Simulation summary

Task: estimate the DFT-r2SCAN result for AlCuNi2 (Cmmm).
Answer: reflectance (450 nm) 52 %, reflectance (550 nm) 58 %, reflectance (633 nm) 62 % and reflectance (650 nm) 62 %